DFT results

[r2SCAN, harmonic] CdCsP in #187: r2SCAN upper-to-lower edge frequency ratio of the lowest phonon band gap (1 if no gap) = 1.81, ZPVE (r²SCAN) = 22.6 meV atom⁻¹, S_vib(298 K, r2SCAN) = 135.9 J/(mol K)